r²SCAN gives Cu2ZnTiS4 (space group I-42m, No. 121) (at 300 K) a lattice thermal conductivity within one 100 nm grain (a) of 3.0 W/(m K), a lattice thermal conductivity within one 100 nm grain (b) of 3.0 W/(m K) and a lattice thermal conductivity within one 100 nm grain (c) of 2.7 W/(m K).
r²SCAN gives SrIrCuGe2 (space group I-4m2, No. 119) a field gradient Vzz (Sr) of -2.92 ×10²¹ V/m², a field gradient's asymmetry (Sr) of 0.00, a quadrupole coupling size (Sr) of 21.5 MHz, a highest NQR line (Sr) of 3.59 MHz, a field gradient Vzz (Cu) of 2.86 ×10²¹ V/m² and a field gradient's asymmetry (Cu) of 0.00.
HSE06+SOC predicts that free holes in Ca3W2N6 (space group I4/mmm, No. 139) has a Seebeck coefficient at 300 K (doping 1e+18 per cm³) of -2 μV/K.
r²SCAN gives Cs2Mo3O9(SeO3) (space group P63, No. 173) (at 300 K) a lattice thermal conductivity (a) of 1.3 W/(m K), a lattice thermal conductivity (b) of 1.3 W/(m K) and a lattice thermal conductivity (c) of 0.56 W/(m K).
LDA predicts that NbIr2Co (space group P4/mmm, No. 123) has a volume of 13.5 Å³/atom.
r²SCAN gives RbK2GdTa2O8 (space group P-3m1) a mean electron mass of 0.54 m_e.
GGA-PBEsol gives BaTiP2O8 (space group P-3m1, No. 164) a lowest optical phonon at the zone centre (negative if imaginary) of -78.69 cm⁻¹, a mean electronic relative permittivity of 3.734, a long-wavelength refractive index (mean over directions) of 1.932 and a birefringence (extraordinary less ordinary index) of -0.083.
r²SCAN gives VPt6In (space group P4/mmm, No. 123) an electrons per atom (filled shells, V 3d) of 3.7, a band centre from the Fermi level (filled shells, V 3d) of -2.36 eV, an electrons per atom (filled shells, Pt 5d) of 9.0, a band centre from the Fermi level (filled shells, Pt 5d) of -3.57 eV, an electrons per atom (filled shells, In 5s) of 1.2 and a band centre from the Fermi level (filled shells, In 5s) of -6.51 eV.